Computed values

1. SrBaCs$_2$I$_6$ (space group P2$_1$/c, #14): r²SCAN+rVV10 volume of the unit cell 1006 Å³, number of formula units Z 2
2. PbSi$_4$C$_5$ (space group Cm, #8): PET-OMat-S (machine-learned potential) cell volume (20 atoms) 235.8 Å³
3. Al$_5$P$_2$As$_2$Sb (space group R3m, #160): PET-OMAD-S (machine-learned potential) volume of the unit cell (hexagonal axes) 688.6 Å³, number of formula units Z 3
4. MgF$_2$ (space group Im-3m, #229): DFT (PBE) volume of the unit cell 1170 Å³, number of atoms in the cell 36
5. CeLiKBr$_5$ (space group C2/c, #15): r²SCAN+U volume of the conventional unit cell (Z = 4) 1159 Å³, volume per atom 36.23 Å³
6. ZnMgHgBe$_3$Te$_6$ (space group Cm, #8): r2SCAN meta-GGA unit cell volume 1316 Å³, number of formula units Z 4
7. α-V$_2$O$_5$: PBE+U+D3(BJ)-ATM unit cell volume 183.8 Å³, number of atoms in the cell 14
8. InCu$_3$ (space group Pmmn, #59): HSE06 hybrid DFT unit cell volume (Z = 2) 114.5 Å³
9. NaSbTe$_2$ (space group R3m, #160): DFT (PBEsol) volume of the conventional unit cell (hexagonal axes) 377.0 Å³, number of atoms in the cell 12
10. Al$_4$Co$_6$NiCu (space group I4/mmm, #139): DFT (PBEsol) cell volume V 265.4 Å³, number of atoms in the cell 24
11. Ca$_2$Sr$_2$Sb$_2$S (space group I4/mmm, #139): PET-OMat-S (machine-learned potential) unit cell volume 466.4 Å³, number of formula units Z 2
12. Al$_3$MgSr (space group I-4m2, #119): vdW-DF3-opt1 cell volume V 230.4 Å³, number of atoms in the cell 10, volume per atom 23.04 Å³
13. B20 CoGe: DFT-LDA unit cell volume 93.10 Å³, number of formula units Z 4
14. ZnCuAg4 (space group C2/m): r2SCAN meta-GGA cell volume V 189.3 Å³, number of atoms in the cell 12
15. MoNbSe$_2$S$_2$ (space group P3m1, #156): GFN1-xTB (tight binding) volume of the conventional unit cell (6 atoms) 105.9 Å³
16. AgLiCsF$_6$ (space group P-31c, #163): r2SCAN meta-GGA cell volume (Z = 2) 317.4 Å³
17. Tl2CrNp2S6 (space group C2/m): r²SCAN+rVV10 cell volume V 577.1 Å³, number of formula units Z 2, volume per atom 26.23 Å³
18. Zn$_3$AgKO$_4$ (space group Cm, #8): HSE06 hybrid DFT unit cell volume (18 atoms) 247.1 Å³
19. CdB$_2$TiO$_6$ (space group R-3, #148): MACE-MPA-0 (machine-learned potential) unit cell volume (hexagonal axes) 313.8 Å³, number of atoms in the cell 30, volume per atom 10.46 Å³
20. TiTa$_7$C$_8$ (space group Pmmm, #47): DFT (PBE) conventional cell volume 177.8 Å³, number of formula units Z 1
21. C$_{24}$H$_{12}$Cl$_4$N$_4$O$_2$S$_8$ (space group P-1, #2): r²SCAN+rVV10 cell volume V 677.7 Å³, number of formula units Z 1, volume per atom 12.55 Å³
22. AuCs$_3$I$_2$ (space group I4/mmm, #139): HSE06 hybrid DFT unit-cell volume 690.1 Å³, number of atoms in the cell 12
23. Ga$_{15}$AgCu$_{32}$Sc$_{16}$ (space group Im-3m, #229): r2SCAN meta-GGA unit-cell volume (Z = 2) 1851 Å³
24. V$_4$SiSe$_8$ (space group F-43m, #216): PET-OMat-S (machine-learned potential) volume of the unit cell 1046 Å³, number of formula units Z 4, volume per atom 20.12 Å³
25. Ir$_2$LaGeP (space group P4/nmm, #129): DFT (PBEsol) cell volume (10 atoms) 172.9 Å³, volume per atom 17.29 Å³
26. In$_6$CuCoPd$_8$ (space group I4/mmm, #139): DFT (PBEsol) unit cell volume (Z = 2) 511.6 Å³
27. H$_{22}$Si$_{12}$C$_4$O$_{21}$ (space group R3, #146): r²SCAN+rVV10 unit cell volume (hexagonal axes) 2825 Å³, number of formula units Z 3, volume per atom 15.96 Å³
28. RbKMnI4 (space group P21/m): r²SCAN+U+rVV10 volume of the unit cell 595.3 Å³, number of atoms in the cell 14
29. GaNaFr$_2$F$_6$ (space group R-3m, #166): r2SCAN meta-GGA unit cell volume (hexagonal axes) 1058 Å³, number of atoms in the cell 60
30. ScLiO2 (space group P63/mmc): MS0 unit-cell volume 100.3 Å³, number of formula units Z 2
31. TiSi (space group Cmmm, #65): DFT (PBE) unit cell volume (4 atoms) 58.54 Å³
32. YSb$_3$Te$_6$ (space group P2$_1$/m, #11): r2SCAN meta-GGA conventional cell volume 692.4 Å³, number of atoms in the cell 20